Computed values

| crystal | symmetry | theory | energy above the hull (EAH) [meV/atom] | cohesive energy [eV/atom] | crystallographic density Dx [g/cm^3] | E_form (SOC) [eV/atom] |
|---|---|---|---|---|---|---|
| CsTlAg₂Br₆ (cesium thallium silver bromide) | R3, no. 146 | r²SCAN+rVV10 | 60 | 2.63 | 5.48 | -0.787 |